* Ba4Sn3O10 in I4/mmm: r2SCAN energy separation ΔE to the next valence band 0.00 eV
* HfN$_3$Y$_2$ in I4/mmm, neutral N-site vacancy (next to 4 Hf and 2 Y), 30-atom cell: r2SCAN mean radial shift ⟨Δr⟩ of the defect's first neighbours (negative if inward) 0.088 Å, maximum change in position of a host atom 0.157 Å
* Rb3HoEr2O6 in C2/m: HSE06 (remark: 4f levels left out) calculated band-gap energy 5.12 eV
* Al$_6$BaMn in P4/mmm: LDA lowest optical phonon frequency at Γ (imaginary shown as negative) 103.4 cm^-1